Calculated properties

## intermetallic Pt2Al3 in P-3m1, under uniaxial strain of +2% in the [11-20] direction, other dimensions fixed
DFT (PBEsol) results
near-Fermi-level density of states (DOS, window half-width ≈ 0.2 eV): 0.178 states/eV per atom
strain energy: 4.607 meV per atom
tension-positive uniaxial stress: 5.027 GPa

## bismuthyl nitrate in Pcca
r2SCAN+rVV10 with HSE06 band edges results
remark: only lower bounds
n-type doping limit below the CBM: 1.76 eV

## amorphous Hf0.84La0.16O0.79N0.76
r2SCAN with HSE06's shift results
remark: a learned potential made the glass
calculated optical band gap (Tauc): 3.052 eV
n at 633 nm: 2.462

## calcium lanthanum titanium oxide CaLaTi2O6 in Pmn2_1, (010) face, terminated by 2 O, with Ca beneath
r2SCAN meta-GGA results
Δz of surface O (positive away from the slab center): -0.26 angstrom